First-principles data

formula & method & remark & thermal conductivity (electron + phonon) at 600 K [W/(m K)] \\
\hline
a-W$_{0.53}$Zr$_{0.28}$Al$_{0.14}$Cu$_{0.05}$ & r2SCAN & a learned potential made the glass; this method failed its lab check & 9.44 \\
a-Mg-Cu (30 at.% Cu, balance Mg) & r2SCAN & a learned potential made the glass; this method failed its lab check & 23.3 \\